Fm-3m TiN(100) on P-43n Ag3PO4(100) | r2SCAN+rVV10 (remark: this method failed a lab check: work of separation) | ideal work of separation (W_sep) 1.93 J/m^2
V(110) [Im-3m]/ZnSiN2(100) [Pna21] interface | r2SCAN+rVV10 (remark: this method failed a lab check: work of separation) | ideal work of separation (W_sep) 3.52 J/m^2
R-3m LaCuO2(11-20) on R3c LiTaO3(11-20) | r2SCAN+rVV10 | ideal work of separation (W_sep) 1.23 J/m^2 | minimum atom–atom distance between film and substrate 1.98 Å | interfacial dipole shift -1.81 eV
Ca4Bi2O(001) [I4/mmm]/Ca2Ge(100) [Pnma] interface | r2SCAN+rVV10 | ideal work of separation (W_sep) 1.03 J/m^2 | minimum atom–atom distance between film and substrate 3.00 Å | interfacial dipole shift 1.59 eV
BaAgSb(0001) [P63/mmc]/BN(0001) [P63/mmc] interface | r2SCAN+rVV10 | ideal work of separation (W_sep) 0.32 J/m^2 | minimum atom–atom distance between film and substrate 3.19 Å | interfacial dipole shift 0.04 eV
YSi(010) [Cmcm]/BN(110) [F-43m] interface | r2SCAN+rVV10 (remark: this method failed a lab check: work of separation) | ideal work of separation (W_sep) 1.22 J/m^2
ZnO(11-20) [P63mc]/InGaN2(100) [Pmc21] [wurtzite (11-20)] interface, coincidence cell 3 | r2SCAN+rVV10 | ideal work of separation (W_sep) 3.02 J/m^2 | minimum atom–atom distance between film and substrate 1.98 Å | interfacial dipole shift 0.675 eV
Ta4AlC3(0001) [P63/mmc]/HfO2(111) [Fm-3m] interface | r2SCAN+rVV10 (remark: this method failed a lab check: work of separation) | ideal work of separation (W_sep) 1.69 J/m^2
RbO(001) [Immm]/MgO(100) [Fm-3m] interface | r2SCAN+rVV10 | ideal work of separation (W_sep) 0.162 J/m^2 | minimum atom–atom distance between film and substrate 3.46 Å | interfacial dipole shift 0.364 eV
Pa(110) [I4/mmm]/ZnSiAs2(101) [I-42d] interface | r2SCAN+rVV10 (remark: this method failed a lab check: work of separation) | ideal work of separation (W_sep) 1.55 J/m^2
BaNb4O6(001) [P4/mmm]/Cu15Si4(100) [I-43d] interface | r2SCAN+rVV10 | ideal work of separation (W_sep) 1.37 J/m^2 | minimum atom–atom distance between film and substrate 1.79 Å | contact potential difference -1.32 eV
two-layer CrCl3 | r2SCAN+rVV10 | work of adhesion (Wad) 0.197 J/m^2 | interlayer shear stiffness 10.6 GPa/nm | van der Waals gap (nucleus to nucleus) 3.10 Å
bilayer La2GeI2 (space group 166) | r2SCAN+rVV10 | work of adhesion (Wad) 0.204 J/m^2 | interlayer shear stiffness 9.09 GPa/nm | van der Waals gap (nucleus to nucleus) 3.36 Å
TiO2(112) [I41/amd]/HfGeTe4(010) [Cmc21] interface | r2SCAN+rVV10 | ideal work of separation (W_sep) 0.20 J/m^2 | minimum atom–atom distance between film and substrate 3.05 Å | interfacial dipole shift 0.76 eV
TiO2(110) [P42/mnm]/YPtSb(110) [F-43m] interface | r2SCAN+rVV10 | ideal work of separation (W_sep) 1.43 J/m^2 | minimum atom–atom distance between film and substrate 2.12 Å | interfacial dipole shift 1.30 eV
MoO2(101) [P42/mnm]/InN(10-10) [P63mc] interface | r2SCAN+rVV10 (remark: this method failed a lab check: work of separation) | ideal work of separation (W_sep) 1.64 J/m^2